La2Zn4Al3Si (P-4m2) | r2SCAN+D3(BJ) | density of states within about 0.4 eV of the Fermi energy 0.270 states/eV per atom
hexagonal AlN(0001)A/rhombohedral NiBr2(0001) | r2SCAN+rVV10 with HSE06 band edges | hole barrier from AlN into NiBr2 0.0995 eV | electron barrier from NiBr2 into AlN 2.46 eV
Cs2TeI4Cl2 (I4/mmm) | r2SCAN+rVV10 | average Bader charge of Cs 0.85 e | average Bader charge of Te 1.22 e | average Bader charge of I -0.42 e | average Bader charge of Cl -0.62 e
Ti5Sn3Si (P63/mcm) | r²SCAN | interband ε2 averaged over 800–2500 nm 30
zincblende BeSe | r²SCAN | theoretical Eg^dir 5.03 eV; vs experiment: smallest direct gap 5.5 eV (zincblende, direct gap at zone centre)
TaWIr10 (C2/m) | HSE | theoretical electronic band gap 0.00 eV
ZrMn2Ga5 (I4/mmm) | r²SCAN | density of states at the Fermi energy 0.31 per eV per atom
CdZn2BAs4 (I-42m) | r2SCAN+rVV10 | heat of formation 0.03 eV per atom